Computed values

glassy Si20.8La14.6Sc3.1O47.9N13.5
functional: HSE06 hybrid DFT
remark: a learned potential made the glass
calculated bandgap energy with band tails included: 4.419 eV

amorphous La58Si36Y6 oxide
functional: HSE06 hybrid DFT
remark: a learned potential made the glass
calculated bandgap energy with band tails included: 5.441 eV

glassy Si27.5Y10.2O46.8N15.6
functional: HSE06 hybrid DFT
remark: a learned potential made the glass
calculated bandgap energy with band tails included: 4.553 eV

amorphous Si63Sc27Ti10 oxynitride with 19% N
functional: HSE06 hybrid DFT
remark: a learned potential made the glass
calculated bandgap energy with band tails included: 3.751 eV

glassy Mg24.1Al14.4Ti3.1Si2.2O56.2
functional: HSE06 hybrid DFT
remark: a learned potential made the glass
calculated bandgap energy with band tails included: 4.680 eV

amorphous Si85Y15 oxynitride with 26% N
functional: HSE06 hybrid DFT
remark: a learned potential made the glass
calculated bandgap energy with band tails included: 4.661 eV